{"formula": "monoclinic SbSe₆Sn₂", "sg": "#12", "xc": "r2SCAN+rVV10", "convex hull distance ΔE_hull [meV per atom]": 21, "cohesive energy per atom [eV atom⁻¹]": 3.24, "DOS(EF) [per eV per atom]": 0.20, "band-structure Sommerfeld coefficient γ_band [mJ/(mol K²)]": 4.14, "D_calc [g/cm3]": 5.80, "E_form (SOC) [eV atom⁻¹]": -0.350}
{"formula": "LiZn(CO3)(OH)", "sg": "Pmn21", "xc": "r²SCAN", "constant-volume heat capacity at 50 K [J/(mol K)]": 21.6, "constant-volume heat capacity at 100 K [J/(mol K)]": 52.0, "constant-volume heat capacity at 200 K [J/(mol K)]": 92.8, "constant-volume heat capacity at 298 K [J/(mol K)]": 119.2, "constant-volume heat capacity at 600 K [J/(mol K)]": 160.0, "constant-volume heat capacity at 1000 K [J/(mol K)]": 179.2}
{"formula": "CaMnRhP2", "sg": "I-4m2", "xc": "r²SCAN", "convex hull distance ΔE_hull [meV per atom]": 73, "cohesive energy per atom [eV atom⁻¹]": 4.48, "DOS(EF) [per eV per atom]": 0.46, "band-structure Sommerfeld coefficient γ_band [mJ/(mol K²)]": 5.35, "D_calc [g/cm3]": 5.44}
{"formula": "orthorhombic Cl₆NaO₂Re₂", "sg": "#71", "xc": "r2SCAN+rVV10", "convex hull distance ΔE_hull [meV per atom]": 3, "cohesive energy per atom [eV atom⁻¹]": 4.15, "DOS(EF) [per eV per atom]": 0.20, "band-structure Sommerfeld coefficient γ_band [mJ/(mol K²)]": 5.2, "D_calc [g/cm3]": 4.90, "E_form (SOC) [eV atom⁻¹]": -1.353}
{"formula": "Ce2PuZrN4", "sg": "P2/m", "xc": "r²SCAN", "convex hull distance ΔE_hull [meV per atom]": 29, "cohesive energy per atom [eV atom⁻¹]": 6.25, "DOS(EF) [per eV per atom]": 0.59, "band-structure Sommerfeld coefficient γ_band [mJ/(mol K²)]": 11.12, "D_calc [g/cm3]": 9.45, "E_form (SOC) [eV atom⁻¹]": -1.754}
{"formula": "tetragonal GeMo₂Si₇W₂", "sg": "#107", "xc": "PBEsol+DMFT", "Sommerfeld constant [mJ/(mol K²)]": 2.32}
{"formula": "monoclinic B₂Ni₃Rh₂", "sg": "#12", "xc": "r²SCAN", "convex hull distance ΔE_hull [meV per atom]": 36, "cohesive energy per atom [eV atom⁻¹]": 5.56, "DOS(EF) [per eV per atom]": 0.92, "band-structure Sommerfeld coefficient γ_band [mJ/(mol K²)]": 15.12, "D_calc [g/cm3]": 9.55}
{"formula": "triclinic MgMnO₈P₂Sr", "sg": "#2", "xc": "harmonic phonons (r2SCAN+U, with PBEsol+U's Born charges)", "ratio of upper to lower edge of the lowest phonon band gap (r2SCAN+U, 1 if no gap)": 1.04, "E_ZPE (r²SCAN+U) [meV per atom]": 84.4, "vibrational contribution to the entropy at T = 298 K from r2SCAN with a Hubbard U correction [J/(mol K)]": 238, "r2SCAN+U harmonic constant-volume heat capacity at 298 K [J/(mol K)]": 221}
{"formula": "tetragonal Ge₃O₈Pt", "sg": "#113", "xc": "r2SCAN, harmonic", "high-to-low edge ratio of the lowest-lying vibrational band gap at the r2SCAN level (1 if no gap opens)": 1.14, "zero-point energy (ZPE) calculated with r2SCAN [meV per atom]": 82.7, "r2SCAN vibrational entropy at 298 K [J/(mol K)]": 173}
{"formula": "monoclinic SbZr₅", "sg": "#12", "xc": "r²SCAN", "convex hull distance ΔE_hull [meV per atom]": 92, "cohesive energy per atom [eV atom⁻¹]": 5.46, "DOS(EF) [per eV per atom]": 0.97, "band-structure Sommerfeld coefficient γ_band [mJ/(mol K²)]": 13.74, "D_calc [g/cm3]": 7.03, "E_form (SOC) [eV atom⁻¹]": -0.292}
{"formula": "hexagonal DyTlZn", "sg": "#194", "xc": "r²SCAN", "remark": "4f levels left out", "convex hull distance ΔE_hull [meV per atom]": 57, "DOS(EF) [per eV per atom]": 0.46, "band-structure Sommerfeld coefficient γ_band [mJ/(mol K²)]": 3.27, "D_calc [g/cm3]": 10.56, "E_form (SOC) [eV atom⁻¹]": -0.428}
{"formula": "tetragonal MoNb₄Ta₄", "sg": "#139", "xc": "r²SCAN", "convex hull distance ΔE_hull [meV per atom]": 6, "cohesive energy per atom [eV atom⁻¹]": 7.07, "DOS(EF) [per eV per atom]": 1.13, "band-structure Sommerfeld coefficient γ_band [mJ/(mol K²)]": 24.03, "D_calc [g/cm3]": 12.42, "E_form (SOC) [eV atom⁻¹]": -0.054}
{"formula": "rhombohedral GeLaSY", "sg": "#160", "xc": "r2SCAN+rVV10", "convex hull distance ΔE_hull [meV per atom]": 58, "cohesive energy per atom [eV atom⁻¹]": 5.63, "DOS(EF) [per eV per atom]": 0.21, "band-structure Sommerfeld coefficient γ_band [mJ/(mol K²)]": 2.04, "D_calc [g/cm3]": 5.37}
{"formula": "tetragonal Cu₂F₈KSr", "sg": "#82", "xc": "r²SCAN", "convex hull distance ΔE_hull [meV per atom]": 93, "cohesive energy per atom [eV atom⁻¹]": 4.00, "DOS(EF) [per eV per atom]": 0.16, "band-structure Sommerfeld coefficient γ_band [mJ/(mol K²)]": 4.6, "D_calc [g/cm3]": 4.10}
{"formula": "orthorhombic Al₉Rh₂Sc₃", "sg": "#71", "xc": "r²SCAN", "convex hull distance ΔE_hull [meV per atom]": 84, "cohesive energy per atom [eV atom⁻¹]": 4.62, "DOS(EF) [per eV per atom]": 0.24, "band-structure Sommerfeld coefficient γ_band [mJ/(mol K²)]": 8.1, "D_calc [g/cm3]": 4.11}
{"formula": "tetragonal O₄ScV₂", "sg": "#141", "xc": "r²SCAN", "convex hull distance ΔE_hull [meV per atom]": 34, "cohesive energy per atom [eV atom⁻¹]": 6.48, "DOS(EF) [per eV per atom]": 0.15, "band-structure Sommerfeld coefficient γ_band [mJ/(mol K²)]": 2.45, "D_calc [g/cm3]": 4.45}
{"formula": "Fe₈₁B₁₃.₅Si₃.₅C₂ metallic glass", "xc": "r²SCAN", "remark": "a learned potential made the glass", "phonon entropy Sph (T = 300 K) [k_B per atom]": 3.09, "zero-point energy (ZPE) [meV per atom]": 46.9}
{"formula": "BaSrMgAsP", "sg": "Cmc21", "xc": "r2SCAN+rVV10", "S_vib(50 K) [J/(mol K)]": 22.0, "S_vib(100 K) [J/(mol K)]": 65.0, "S_vib(200 K) [J/(mol K)]": 133.5, "S_vib(298 K) [J/(mol K)]": 179.0, "S_vib(600 K) [J/(mol K)]": 263.5, "S_vib(1000 K) [J/(mol K)]": 326.5}
{"formula": "LiLa2OsO6", "sg": "P21/c", "xc": "r²SCAN", "S_vib(50 K) [J/(mol K)]": 18, "S_vib(100 K) [J/(mol K)]": 60, "S_vib(200 K) [J/(mol K)]": 147, "S_vib(298 K) [J/(mol K)]": 220, "S_vib(600 K) [J/(mol K)]": 374, "S_vib(1000 K) [J/(mol K)]": 496}
{"formula": "trigonal In₂N₂NbTi₃", "sg": "#156", "xc": "r²SCAN", "convex hull distance ΔE_hull [meV per atom]": 36, "cohesive energy per atom [eV atom⁻¹]": 5.45, "DOS(EF) [per eV per atom]": 0.54, "band-structure Sommerfeld coefficient γ_band [mJ/(mol K²)]": 10.16, "D_calc [g/cm3]": 7.04}
{"formula": "trigonal Mo₃N₆TiV₂", "sg": "#156", "xc": "PBEsol+DMFT", "Sommerfeld constant [mJ/(mol K²)]": 23.22}
{"formula": "rhombohedral MgMo₆S₈", "sg": "#148", "xc": "r²SCAN", "convex hull distance ΔE_hull [meV per atom]": 31, "cohesive energy per atom [eV atom⁻¹]": 4.83, "DOS(EF) [per eV per atom]": 0.61, "band-structure Sommerfeld coefficient γ_band [mJ/(mol K²)]": 21.4, "D_calc [g/cm3]": 5.20}
{"formula": "tetragonal Co₂GaSc₃", "sg": "#123", "case": "-1.2% uniaxial strain parallel to [001]", "xc": "PBEsol+DMFT", "Sommerfeld constant [mJ/(mol K²)]": 17.298}
{"formula": "orthorhombic Bi₃CoO₇", "sg": "#40", "xc": "r2SCAN+U", "S_vib(50 K) [J/(mol K)]": 26, "S_vib(100 K) [J/(mol K)]": 77, "S_vib(200 K) [J/(mol K)]": 175, "S_vib(298 K) [J/(mol K)]": 256, "S_vib(600 K) [J/(mol K)]": 427, "S_vib(1000 K) [J/(mol K)]": 562}
{"formula": "La2Cu2O2SeS", "sg": "P4mm", "xc": "r²SCAN", "S_vib(50 K) [J/(mol K)]": 35.2, "S_vib(100 K) [J/(mol K)]": 98.4, "S_vib(200 K) [J/(mol K)]": 197.6, "S_vib(298 K) [J/(mol K)]": 266.4, "S_vib(600 K) [J/(mol K)]": 398.4, "S_vib(1000 K) [J/(mol K)]": 499.2}
{"formula": "orthorhombic CuGa₅Mo₂", "sg": "#65", "xc": "r²SCAN", "convex hull distance ΔE_hull [meV per atom]": 72, "cohesive energy per atom [eV atom⁻¹]": 3.79, "DOS(EF) [per eV per atom]": 0.09, "band-structure Sommerfeld coefficient γ_band [mJ/(mol K²)]": 1.76, "D_calc [g/cm3]": 8.67}
{"formula": "tetragonal AlCo₂Hf₂Ir₂Zn", "sg": "#115", "xc": "r²SCAN", "convex hull distance ΔE_hull [meV per atom]": 35, "cohesive energy per atom [eV atom⁻¹]": 5.89, "DOS(EF) [per eV per atom]": 0.25, "band-structure Sommerfeld coefficient γ_band [mJ/(mol K²)]": 4.72, "D_calc [g/cm3]": 13.4, "E_form (SOC) [eV atom⁻¹]": -0.707}
{"formula": "rhombohedral C₃NV₂Zr₂", "sg": "#166", "case": "in the Ti₂V₂C₃N lattice", "xc": "PBEsol+DMFT", "Sommerfeld constant [mJ/(mol K²)]": 8.504}
{"formula": "LaCr12", "sg": "I4/mmm", "xc": "PBEsol+DMFT", "Sommerfeld constant [mJ/(mol K²)]": 36.98}
{"formula": "monoclinic AsCd₂Sb₃Sn₂", "sg": "#5", "xc": "r2SCAN+rVV10", "constant-volume heat capacity at 50 K [J/(mol K)]": 91.2, "constant-volume heat capacity at 100 K [J/(mol K)]": 151.2, "constant-volume heat capacity at 200 K [J/(mol K)]": 184.8, "constant-volume heat capacity at 298 K [J/(mol K)]": 192.8, "constant-volume heat capacity at 600 K [J/(mol K)]": 197.6, "constant-volume heat capacity at 1000 K [J/(mol K)]": 199.2}
{"formula": "orthorhombic CLa₄O₃", "sg": "#65", "xc": "r²SCAN", "convex hull distance ΔE_hull [meV per atom]": 7, "cohesive energy per atom [eV atom⁻¹]": 6.38, "DOS(EF) [per eV per atom]": 0.32, "band-structure Sommerfeld coefficient γ_band [mJ/(mol K²)]": 6.08, "D_calc [g/cm3]": 7.07}
{"formula": "orthorhombic Pt₂Rh", "sg": "#71", "xc": "r²SCAN", "convex hull distance ΔE_hull [meV per atom]": 0.0, "cohesive energy per atom [eV atom⁻¹]": 5.63, "DOS(EF) [per eV per atom]": 1.10, "band-structure Sommerfeld coefficient γ_band [mJ/(mol K²)]": 7.80, "D_calc [g/cm3]": 18.29, "E_form (SOC) [eV atom⁻¹]": -0.028}